{"formula": "Ba2SbBSe5", "sg": "Cm", "xc": "r²SCAN+rVV10", "unit cell volume (18 atoms) [Å³]": 556.4}
{"formula": "Na2MnSnI6", "sg": "R3", "xc": "DFT-LDA", "cell volume (hexagonal axes, 30 atoms) [Å³]": 1021}